{"formula": "CsLaCdTe₃", "sg": "Cmcm, orthorhombic", "xc": "hybrid DFT (HSE06)", "calculated energy band gap [eV]": 2.41}
{"formula": "GdPSeS₃", "sg": "P-1, triclinic", "xc": "hybrid DFT (HSE06)", "calculated energy band gap [eV]": 2.71}